First-principles data

compound	symmetry	method	result
NiTa4B	P4/mcc, #124	r²SCAN	unit cell volume (12 atoms) 173.9 Å³
Ca2YWO6	P21/c	r2SCAN+U	unit cell volume 259.8 Å³; number of atoms in the cell 20
GaLu4LiS8	F-43m, #216	PET-OMat-S (machine-learned potential)	unit cell volume (56 atoms) 1290 Å³
NaO	P4/mmm	GGA-PBE	unit cell volume (2 atoms) 22.07 Å³
zinc-blende ZnO	-	rigid-ion Morse (force field)	unit cell volume (8 atoms) 93.24 Å³; volume per atom 11.66 Å³
ThRb2Se3	C2/m, #12	r2SCAN+rVV10	unit cell volume (Z = 4) 823.7 Å³
GeSb4Po7	P-3m1	r2SCAN+rVV10	unit cell volume (12 atoms) 401.9 Å³
Fe2Co	Cmcm	LDA	unit cell volume (Z = 4) 126.4 Å³; volume per atom 10.53 Å³